DFT results

crystal	symmetry	theory	effective hole mass parallel to a [m_0]
C10H18N4O6	P-1	r²SCAN+rVV10	5.2